Computed values

Formula  Symmetry  Theory  Result
InTlSc$_{2}$Se$_{4}$  P2/m  PBEsol  unit-cell volume 197.3 Å³; number of atoms in the cell 8
AgCs$_{3}$O  P6$_{3}$/mmc  PBEsol  conventional cell volume 385.5 Å³; number of formula units Z 2